Calculated properties

crystal; symmetry; theory; result
MgNi3Ag2; P-3m1; PBEsol+DMFT; electronic specific heat coefficient 9.192 mJ/(mol K²)
GdScO3; No. 148; r2SCAN; "heat capacity Cv at 50 K 14.5 J/(mol K); heat capacity Cv at 100 K 40.5 J/(mol K); heat capacity Cv at 200 K 81.0 J/(mol K); heat capacity Cv at 298 K 100.0 J/(mol K); heat capacity Cv at 600 K 117.5 J/(mol K); heat capacity Cv at 1000 K 122.0 J/(mol K)"
MnFeNi2B4; No. 25; r2SCAN, harmonic, at constant volume; harmonic heat capacity at 298 K by r2SCAN 144.0 J/(mol K)
Ca6Cu6BiSbP4; No. 38; r2SCAN, harmonic, at constant volume; harmonic heat capacity at 298 K by r2SCAN 421 J/(mol K)